| Compound | Space group | Theory | Eb (Wannier-Mott) [eV] | Wannier exciton Bohr radius aX [Å] |
|---|---|---|---|---|
| wolframite indium orthotantalate | #13 | the Wannier-Mott model (on r²SCAN's masses and permittivity) | 0.597 | 2.7 |